First-principles data

* Cu7In3 in C2: PET-OMAD-S (machine-learned potential) cell volume (Z = 2) 285.1 Å³, volume per atom 14.26 Å³
* Ni2Mo3O8 in P63mc: r2SCAN+U cell volume 283.9 Å³, number of formula units Z 2
* SnSeTe in P3m1: PBE+D3(BJ) cell volume 82.09 Å³, number of formula units Z 1, volume per atom 27.36 Å³
* TiNiSi2 in Pmn21: DFT (PBEsol) cell volume 101.5 Å³, number of formula units Z 2
* AgWO3(OH)·H2O in P21: r2SCAN+rVV10 cell volume 206.2 Å³, number of formula units Z 2
* YAlGa in P-6m2: GAM (remark: doubtful: it relaxed to a cell whose proportions differ from the given one's by over 8%) cell volume (3 atoms) 59.46 Å³, volume per atom 19.82 Å³
* Zn2SeTe in P3m1: WC cell volume (4 atoms) 100.6 Å³
* BaMg2O3 in Cmc21: DFT (r2SCAN) cell volume (24 atoms) 361.9 Å³, volume per atom 15.08 Å³
* Sr3Ca4 in I4/mmm: PET-MAD-S 1.6 (machine-learned potential) (remark: doubtful: it relaxed to a cell whose proportions differ from the given one's by over 8%) cell volume (Z = 2) 675.1 Å³
* Pb4SnSeTe4 in R3m: DFT (PBEsol) cell volume (hexagonal axes, Z = 3) 956.5 Å³, volume per atom 31.88 Å³
* InI in Cmcm: rev-vdW-DF2 cell volume (8 atoms) 296.2 Å³
* Mg3Al13 in Amm2: DFT (r2SCAN) cell volume (32 atoms) 543.7 Å³
* Co2NiCu2Al5 in Cm: DFT (r2SCAN) cell volume (Z = 2) 259.7 Å³
* Sr4PdCu3 in Pmm2: DFT (r2SCAN) cell volume 225.0 Å³, number of formula units Z 1
* TiZn in P4/nmm: r2SCAN+D3(BJ)-ATM cell volume 60.81 Å³, number of atoms in the cell 4
* Zn3Ag in P-6m2: r2SCAN+rVV10 cell volume (Z = 1) 59.36 Å³
* MgCd3O4 in Pmmm: PET-OMat-S (machine-learned potential) cell volume 102.3 Å³, number of atoms in the cell 8
* ZrC12 in Fm-3m: HISS cell volume 349.6 Å³, number of atoms in the cell 52, volume per atom 6.722 Å³
* Tl2Cu7Mg16Al7Se32 in Amm2: r2SCANh cell volume 3148 Å³, number of atoms in the cell 128, volume per atom 24.59 Å³
* Cs2CrF2I4 in I4/mmm: BEEF-vdW cell volume 737.3 Å³, number of formula units Z 2, volume per atom 40.96 Å³
* KMgAsCl6 in P312: DFT (r2SCAN) cell volume (9 atoms) 252.8 Å³
* SnP in P-3m1: BEEF-vdW (remark: doubtful: it relaxed to a cell whose proportions differ from the given one's by over 8%) cell volume 110.6 Å³, number of atoms in the cell 4
* Mg4Au in I4/m: DFT (r2SCAN) cell volume (Z = 2) 202.9 Å³
* TaZn3 in Pm-3m: DFT (LDA) cell volume (Z = 1) 55.01 Å³